Boltzmann equation in r2SCAN+U run on triclinic copper(II) chromate (space group P-1, triclinic) (remark: without scattering by spins) finished: κ_L,max/κ_L,min at room temperature from the r²SCAN+U phonon BTE = 3.77, r2SCAN+U BTE phonon thermal conductivity κ_ph in the direction of poorest heat conduction at room temperature = 1.79 W/m-K, orientation-averaged phonon thermal conductivity at room temperature from r²SCAN+U Boltzmann transport calculations = 4.50 W/m-K